Simulation summary

Within r2SCAN+rVV10, MgCO3·3H2O (P2_1/c) is found to have a me* of 0.60 mₑ. Within DFT (r2SCAN), AlGaSe3 (R32) is found to have a me* of 0.06 mₑ. Within r2SCAN+rVV10, Cl4F2K2Pb (C2/m) is found to have a me* of 0.73 mₑ. Cl6Cr2Rb (P-31m) was studied in r2SCAN+U+rVV10, where its me* equals 12.00 mₑ.